DFT results

Within HSE06, Rb2Te3 (Pnma, orthorhombic) is found to have a calculated Eg of 1.4 eV.
Within r2SCAN+U+rVV10, CuVCl4 (P2/m, monoclinic) is found to have an exfoliation energy per unit area of 13.4 meV/Å^2, an exfoliation energy per atom of 49 meV per atom, an interlayer binding energy for an energetically more favourable stacking of 13.9 meV/Å^2 and a N(EF) of the monolayer of 0.58 per eV per atom.
Within LDA, a free-standing 2D crystal of CdPb5O6 is found to have a calculated smallest direct gap of 2.453 eV.
Within r²SCAN, SrMg3TiN4 (Cm, monoclinic) (remark: signs depend on the cell's orientation) is found to have a piezoelectric charge coefficient d11 of -0.2 pC/N, a piezoelectric charge coefficient d12 of -0.6 pC/N, a piezoelectric charge coefficient d13 of 2.5 pC/N, a piezoelectric charge coefficient d15 of -0.6 pC/N, a piezoelectric charge coefficient d24 of -1.9 pC/N and a piezoelectric charge coefficient d26 of 2.1 pC/N.
Cd2SnSe4 (I-42m, tetragonal) was studied in r²SCAN, where its atomic volume equals 30 A^3/atom.
Pd3AuAl2 (P21/m, monoclinic) was studied in r²SCAN, where its calculated Eg equals 0.0 eV.
Within r2SCAN shifted to the HSE06 gap, Cs2W3O9(TeO3) (P63) is found to have a direct absorption onset at α = 1 μm⁻¹ of 4.20 eV, a calculated optical absorption onset relative to Eg of 0.11 eV, a direct absorption onset at α = 10 μm⁻¹ of 4.94 eV, an absorption coefficient at 589 nm from direct transitions of 0.00 per μm and a photovoltaic efficiency limit of a 0.5 μm film from direct optical transitions of 0.0 %.
Within MS2, CaScAl6 (P4/mmm) (+3% biaxial strain in the (001) plane) is found to have a density of states within about 0.2 eV of the Fermi energy of 0.357 states/eV per atom.